First-principles data

| compound | space group | system | theory | median speed of the phonons responsible for heat conduction along the hardest heat-flow direction [km/s] | median phonon scattering time for heat-carrying modes in the direction of poorest heat conduction [ps] |
|---|---|---|---|---|---|
| YWN3 | P2_1/m | at 300 K | r²SCAN | 2.1 | 15 |
| Hf (hafnium) | P6/mmm | at 600 K | r²SCAN | 1.4 | 5.7 |